- monoclinic CaGa₂O₄, magnesium-for-gallium substitution (Mg_Ga), crystallographic site 4e, x/a = 0.24, y/b = 0.06, z/c = 0.37: r2SCAN with HSE06 band edges spectral width of the emission at T = 300 K (e⁻ capture, initial q = 0) 0.61 eV
- BaSr2In [Immm]: DFT-r2SCAN spontaneous magnetization 0.047 T, spin polarization of the density of states at the Fermi level 36 %
- Rb₂LiPtF₅ [P4/mmm]: DFT-HSE06 calculated E_gap 4.48 eV
- InAlSb₂ [I4̄2d], temperature: 600, bands: hse06, carriers: holes, doping: 19: phonons at Γ and the response to a field (r2SCAN+rVV10) static dielectric constant used in AMSET 13.8, effective polar-optical-phonon (POP) energy 24 meV
- Cr₄Co₈Al₃Ge [R3̄m]: r2SCAN+SOC net spin magnetization 0.83 T
- BaRhAgGe [P4/nmm]: DFT-r2SCAN formation enthalpy -0.56 eV per atom
- La₃Zn₂Al₇ [R3̄m]: DFT-r2SCAN Drude plasma energy ħΩ_p 3.00 eV, r.m.s. Fermi speed 5.13 ×10⁵ m/s, figure of merit ρ_0λ 29.6 ×10⁻¹⁶ Ω m², ħω_p,min 2.91 eV, Drude plasma energy (maximum over directions) 3.05 eV, ρ × λ (best axis) 28.3 ×10⁻¹⁶ Ω m²
- Ag₂ZnAsSeS₃ [Cm], Cm chemical order, 67% hetero-pairs: PET-OMAD-S (machine-learned potential) ΔE vs. P1 order 11.21 meV atom⁻¹
- KIBr₂ [P6₃/mmc]: WC (remark: without LO-TO splitting) highest phonon wavenumber at q = 0 (without LO–TO splitting) 209 cm-1
- La2RhAu3Sn4 [P-4m2]: DFT-r2SCAN density of states at the Fermi energy 0.51 per eV per atom
- BaAl₂Te₄ [Cccm]: DFT (LDA) (remark: doubtful: it includes the strain energy of another functional's geometry) formation enthalpy -0.86 eV per atom
- K2MgBr2I2 [I4/mmm]: DFT-PBEsol K_0 17 GPa